Computed values

We ran SOGGA on PtPdSr2P2 (Pc, No. 7) and found that its cell volume is 249.0 Å³ and its number of atoms in the cell is 12.